Computed values

Within r²SCAN, CaNiRuP2 in I-4m2, tetragonal is found to have an energy above the convex hull of 86 meV/atom, a cohesive energy (E_coh) of 4.85 eV atom⁻¹, a N(E_F) of 0.32 per eV per atom, an unrenormalized Sommerfeld coefficient γ_0 of 3.80 mJ/(mol K²) and a mass density of 5.79 g/cc.
La2Pd2In3 in C2/m, monoclinic was studied in r²SCAN, where its energy above the convex hull equals 54 meV/atom, its cohesive energy (E_coh) equals 4.09 eV atom⁻¹, its N(E_F) equals 0.63 per eV per atom, its unrenormalized Sommerfeld coefficient γ_0 equals 10.50 mJ/(mol K²) and its mass density equals 8.22 g/cc.
Within r²SCAN, MgZrInAl in Pmmm, orthorhombic is found to have an energy above the convex hull of 48 meV/atom, a cohesive energy (E_coh) of 3.72 eV atom⁻¹, a N(E_F) of 0.28 per eV per atom, an unrenormalized Sommerfeld coefficient γ_0 of 2.64 mJ/(mol K²) and a mass density of 5.39 g/cc.
Within r2SCAN+rVV10, CsCd4Sb3 in P4/mmm is found to have an energy above the convex hull of 1 meV/atom, a cohesive energy (E_coh) of 2.09 eV atom⁻¹, a N(E_F) of 0.07 per eV per atom, an unrenormalized Sommerfeld coefficient γ_0 of 1.36 mJ/(mol K²), a mass density of 6.20 g/cc and a formation energy E_f calculated with spin–orbit coupling (SOC) of -0.277 eV atom⁻¹.
RuPt7 in Fm-3m, cubic was studied in r²SCAN, where its energy above the convex hull equals 35 meV/atom, its cohesive energy (E_coh) equals 5.73 eV atom⁻¹, its N(E_F) equals 1.49 per eV per atom, its unrenormalized Sommerfeld coefficient γ_0 equals 28.00 mJ/(mol K²), its mass density equals 20.06 g/cc and its formation energy E_f calculated with spin–orbit coupling (SOC) equals 0.029 eV atom⁻¹.
Within r²SCAN, BaAuZn2Al in I4mm, tetragonal is found to have an energy above the convex hull of 97 meV/atom, a cohesive energy (E_coh) of 2.79 eV atom⁻¹, a N(E_F) of 0.58 per eV per atom, an unrenormalized Sommerfeld coefficient γ_0 of 6.85 mJ/(mol K²), a mass density of 7.24 g/cc and a formation energy E_f calculated with spin–orbit coupling (SOC) of -0.402 eV atom⁻¹.
MnPt2Sn4 in R-3m was studied in r²SCAN, where its energy above the convex hull equals 3 meV/atom, its cohesive energy (E_coh) equals 4.37 eV atom⁻¹, its N(E_F) equals 0.23 per eV per atom, its unrenormalized Sommerfeld coefficient γ_0 equals 3.85 mJ/(mol K²), its mass density equals 10.09 g/cc and its formation energy E_f calculated with spin–orbit coupling (SOC) equals -0.406 eV atom⁻¹.
Sc6ZrAl in Cmmm, orthorhombic was studied in r²SCAN, where its energy above the convex hull equals 102 meV/atom, its cohesive energy (E_coh) equals 4.23 eV atom⁻¹, its N(E_F) equals 1.00 per eV per atom, its unrenormalized Sommerfeld coefficient γ_0 equals 18.80 mJ/(mol K²) and its mass density equals 3.46 g/cc.
Within r²SCAN, Sc5PSe4 in I4/m, tetragonal is found to have an energy above the convex hull of 13 meV/atom, a cohesive energy (E_coh) of 5.20 eV atom⁻¹, a N(E_F) of 0.51 per eV per atom, an unrenormalized Sommerfeld coefficient γ_0 of 12.1 mJ/(mol K²) and a mass density of 4.71 g/cc.
ordered TiGa0.2Al0.8 in P4/mmm, tetragonal was studied in r²SCAN, where its energy above the convex hull equals 6 meV/atom, its cohesive energy (E_coh) equals 4.52 eV atom⁻¹, its N(E_F) equals 0.75 per eV per atom, its unrenormalized Sommerfeld coefficient γ_0 equals 3.54 mJ/(mol K²) and its mass density equals 4.34 g/cc.
Within r²SCAN, Pd7SnSi2 in I4/mmm, tetragonal is found to have an energy above the convex hull of 17 meV/atom, a cohesive energy (E_coh) of 4.75 eV atom⁻¹, a N(E_F) of 0.30 per eV per atom, an unrenormalized Sommerfeld coefficient γ_0 of 7.0 mJ/(mol K²), a mass density of 9.82 g/cc and a formation energy E_f calculated with spin–orbit coupling (SOC) of -0.610 eV atom⁻¹.
Within r2SCAN+rVV10, AgPdTe3 in P-1 is found to have an energy above the convex hull of 57 meV/atom, a cohesive energy (E_coh) of 3.20 eV atom⁻¹, a N(E_F) of 0.37 per eV per atom, an unrenormalized Sommerfeld coefficient γ_0 of 4.40 mJ/(mol K²), a mass density of 7.64 g/cc and a formation energy E_f calculated with spin–orbit coupling (SOC) of -0.174 eV atom⁻¹.